Computed values

PBE+U predicts that RbTiV2O7 in P2/c (remark: another spin order may be lower) has a net magnetic moment of 1.00 μB/formula unit. HSEsol gives RaCd$_{18}$Zn$_{17}$Se$_{35}$S in #8 a net magnetic moment of 0.00 μB/formula unit. LDA gives MnNi$_{5}$AlGa in #42 (remark: another spin order may be lower) a net magnetic moment of 3.92 μB/formula unit. LDA predicts that CoCu in #156 has a net magnetic moment of 1.52 μB/formula unit. HSE06 gives MnCu$_{14}$Sn in #123 (remark: another spin order may be lower) a net magnetic moment of 4.61 μB/formula unit. v2-sregTM gives Co$_{3}$Al$_{2}$ in #166 (remark: another spin order may be lower) a net magnetic moment of 3.01 μB/formula unit. SCAN+rVV10 predicts that Ca$_{6}$VO$_{8}$ in #225 (remark: other calculations of this phase find no net moment) has a net magnetic moment of 1.00 μB/formula unit. r2SCAN predicts that Li4Ba3As4 in Immm has a net magnetic moment of 0.00 μB/formula unit. r2SCAN predicts that Li2Ba3ZrSi2O8(SO4)2 in P-3 has a net magnetic moment of 0.00 μB/formula unit. PBE gives Li$_{2}$CeSi$_{2}$ in #139 a net magnetic moment of 0.00 μB/formula unit. r2SCANh gives Sc$_{3}$MoN$_{4}$ in #2 a net magnetic moment of 0.00 μB/formula unit. r2SCAN predicts that VRh$_{8}$ in #139 has a net magnetic moment of 0.00 μB/formula unit. LDA gives LiMg2Ir in Fm-3m a net magnetic moment of 0.00 μB/formula unit. r2SCAN predicts that MgNi2O3 in P-3m1 has a net magnetic moment of 0.00 μB/formula unit. r2SCAN+rVV10 gives Ba$_{2}$SrSnN in #123 a net magnetic moment of 0.82 μB/formula unit. PBEsol gives MnFeCo$_{2}$P$_{2}$ in #31 a net magnetic moment of 4.90 μB/formula unit.